| crystal | space group | theory | cell volume (22 atoms) [Å³] |
|---|---|---|---|
| Y2Mo3N6 | P-62m | DFT-r2SCAN | 260.5 |